formula  space group  case  method  remark  result
tetragonal Pd4Ca2Ge3Si  P-4m2, tetragonal  -  r²SCAN  -  C11 141 GPa; C12 57.8 GPa; C13 98.2 GPa; C33 143 GPa; C44 37.3 GPa; C66 20.9 GPa
zinc blende GaSb  F-43m, cubic  -  HSE06+D3  -  magnetization M 0.00 μ_B/atom
orthorhombic Y4N2S3  Pnnm, orthorhombic  N vacancy  HSE06  further charges may be stable  (3+/2+) triple donor level above the valence band 1.26 eV; (3+/2+) triple donor level below the conduction band 0.86 eV
rhombohedral PdNi3Ti4  R-3m, rhombohedral  -  r²SCAN  -  average Bader charge of Ti 1.31 e; average Bader charge of Ni -1.27 e; average Bader charge of Pd -1.44 e
hexagonal Al3In2FeY3  P-62m, hexagonal  -  r²SCAN  -  unscreened plasma frequency 1.80 eV; root-mean-square Fermi velocity 3.10 ×10⁵ m/s; λ × ρ0 49.5 ×10⁻¹⁶ Ω m²; ωp,min 1.77 eV; largest intraband plasma frequency 1.87 eV; electrical resistivity times electron mean free path (ρ·λ) for transport along the best axis 44.1 ×10⁻¹⁶ Ω m²
monoclinic ZrPbTl2S4  C2/c, monoclinic  at 300 kelvin  r2SCAN+rVV10  -  cubic anharmonic force as a percentage of the harmonic force at classical thermal displacements 21; four-phonon scattering as a percentage of all scattering of heat-carrying phonons 18; 100 × κC/(κP + κC) 22
monoclinic MoVSi3Ge  Cm, monoclinic  ε_biax = +1.5% in the (100) plane  LDA  -  DOS near EF (about ±0.2 eV) 0.356 states/eV per atom; E_strained − E_unstrained 7.657 meV/atom; half-trace of the in-plane stress tensor (compression negative) 6.099 GPa
tetragonal SnPd5Se  P4/mmm, tetragonal  -  r²SCAN  -  DOS near EF (about ±0.4 eV) 0.541 states/eV per atom
TaNbPt2  C2/m  +2.4% biaxial strain in the (001) plane  r²SCAN  -  volume 16.7 Å^3/atom
Bi3Lu on amorphous HfO2  -  -  r2SCAN with HSE06 band edges  a learned potential made the glass; doubtful  φBp 4.234 eV
orthorhombic ZnCuKF6  Imma, orthorhombic  -  r²SCAN  -  energy above the hull (EAH) 9 meV/atom; crystal binding energy relative to isolated atoms 3.60 eV per atom; theoretical density 3.60 g cm⁻³
triclinic C16H13BrN4O4S  P-1, triclinic  -  r2SCAN+rVV10  -  per-atom electron population of the occupied C(2p) states 2.8; C 2p-band center vs. VBM (occupied states) -5.31 eV; per-atom electron population of the occupied H(1s) states 0.7; H 1s-band center vs. VBM (occupied states) -5.98 eV; per-atom electron population of the occupied O(2p) states 4.6; O 2p-band center vs. VBM (occupied states) -3.97 eV
tetragonal AlPt2Mg  I4/mmm, tetragonal  -  MACE-MPA-0 (machine-learned potential)  -  lowest ω_opt(Γ) (< 0 if imaginary) 75.92 cm⁻¹
tetragonal Ga2Sc2Y3N7  I4/mmm, tetragonal  -  HSE06  -  volume 12.4 Å^3/atom
alpha-CuMoO4  P-1  -  r²SCAN  -  magnetization 0.045 T
FeNi2Pt  I-4m2  -  r2SCAN with spin–orbit coupling  -  anisotropy field Ba 5.5 T; magnetic hardness parameter 1.52; theoretical (BH)_max 279 kJ/m³; magnetization due to electron spin 1.18 T